At the r²SCAN+rVV10 level, amorphous In0.89Si0.11O1.55 (remark: a learned potential made the glass; this method failed its lab check; its conductivities tend to be low) shows a κAF at 600 K of 0.804 W/m·K.

At the r²SCAN+rVV10 level, amorphous In0.53Ga0.28Sn0.12Hf0.07O1.59 (remark: a learned potential made the glass; this method failed its lab check; its conductivities tend to be low) shows a κAF at 100 K of 0.435 W/m·K, a κAF at 150 K of 0.577 W/m·K, a κAF at 200 K of 0.675 W/m·K, a κAF at 250 K of 0.744 W/m·K, a κAF at 400 K of 0.849 W/m·K and a κAF at 500 K of 0.881 W/m·K.

According to r²SCAN+rVV10, amorphous Al61Si25B14 oxide (remark: a learned potential made the glass; this method failed its lab check; its conductivities tend to be low) has a κAF at 600 K of 1.31 W/m·K.

At the r²SCAN+rVV10 level, amorphous Sb25Se44S31 (remark: a learned potential made the glass; this method failed its lab check; its conductivities tend to be low) shows a κAF at 600 K of 0.148 W/m·K.